Simulation summary

r2SCAN meta-GGA predicts that PaSc3Ru3 (#148) has a magnetic moment of 0.00 μB/formula unit. r2SCAN+U predicts that A-site-ordered perovskite BaLaCo2O6 has a magnetic moment of 0.00 μB/formula unit. HSE06 hybrid DFT predicts that MnSb2 (Pa-3) has a magnetic moment of 3.07 μB/formula unit. GAM gives MnAgTl2Te4 (I-42m) (remark: another spin order may be lower) a magnetic moment of 4.40 μB/formula unit. r2SCAN+U+rVV10 gives CaFe2Cl8 (C2/c) a magnetic moment of 0.00 μB/formula unit. r2SCAN+rVV10 gives Fr3AlCl6 (C2/m) a magnetic moment of 0.00 μB/formula unit. r2SCAN meta-GGA predicts that CsMg4Sn2 (R-3m) has a magnetic moment of 0.00 μB/formula unit. MS2 predicts that C15 YFe2 has a magnetic moment of 3.50 μB/formula unit. r2SCAN meta-GGA gives Rh5AsP2 (#139) a magnetic moment of 0.00 μB/formula unit. PBEsol+SOC gives Ni5Pd (#155) (remark: another spin order may be lower) a magnetic moment of 3.56 μB/formula unit. r2SCAN+rVV10 predicts that Tl2Au2SnS4 (#13) has a magnetic moment of 0.00 μB/formula unit. HSE06 hybrid DFT gives AcZnAsO (#129) a magnetic moment of 0.00 μB/formula unit. HSEsol predicts that B1 MgTe has a magnetic moment of 0.00 μB/formula unit. PBEsol+SOC gives Li3CeAs2 (#164) (remark: other calculations of this phase find no net moment) a magnetic moment of 0.88 μB/formula unit. rVV10 gives Cd2MnCl6 (#162) (remark: another spin order may be lower) a magnetic moment of 5.00 μB/formula unit. r2SCAN+U predicts that NaYMnWO6 (#4) has a magnetic moment of 0.00 μB/formula unit.